| compound | symmetry | system | method | remark | highest zone-center phonon frequency [cm-1] |
|---|---|---|---|---|---|
| AlCsSe$_3$ | Cc, #9 | +0.8% isotropic strain within the (001) plane | r2SCAN | without LO-TO splitting | 405 |
| C$_{30}$H$_{36}$Br$_2$N$_2$O$_4$ | P$\bar{1}$, #2 | at 1.5 gigapascals | PET-OMAD-S+D3(BJ) (machine-learned potential) | without LO-TO splitting | 3086 |
| C$_3$Cd$_2$N$_6$Zn | C2/m, #12 | +2% isotropic strain within the (010) plane | r2SCAN | without LO-TO splitting | 2027 |
| In2GaAlP4 | Pm | -1% uniaxial strain along [010] | PET-OMAD-S (machine-learned potential) | without LO-TO splitting | 410 |
| MgCd2Zn2Te5 | R3m | - | HSE06 | without LO-TO splitting | 274 |
| ordered In$_{0.5}$Ga$_{0.5}$SeI | Cm, #8 | +1.5% isotropic strain within the (010) plane | LDA | without LO-TO splitting | 260 |
| Cu$_2$S$_4$V | P$\bar{4}$2m, #111 | under biaxial strain of +2.4% in the (001) plane, other dimensions fixed | optB88-vdW | without LO-TO splitting | 448 |
| Ba$_3$O$_9$ReY$_2$ | P$\bar{3}$m1, #164 | - | r2SCAN | has imaginary modes; without LO-TO splitting | 809 |
| Cd$_4$Li$_5$ | P$\bar{3}$m1, #164 | - | PBEsol | without LO-TO splitting | 343 |
| AgLaZn$_2$ | F$\bar{4}$3m, #216 | - | MACE-MPA-0 (machine-learned potential) | without LO-TO splitting | 136 |
| In | R$\bar{3}$m, #166 | - | HSE12s | without LO-TO splitting | 186 |
| Cd$_2$HgSSe$_2$ | P$\bar{3}$m1, #164 | - | PBEsol | without LO-TO splitting | 215 |
| AgCu$_2$Pt | P2/m, #10 | - | EAM (force field) | without LO-TO splitting | 249 |
| B$_6$Ga$_4$O$_{15}$ | R3, #146 | - | r2SCAN | without LO-TO splitting | 1393 |
| Ru$_4$TiW$_3$ | I4/mmm, #139 | - | HSE06 | without LO-TO splitting | 327 |
| pyrite-type MgSe$_2$ | - | - | r2SCAN | without LO-TO splitting | 273 |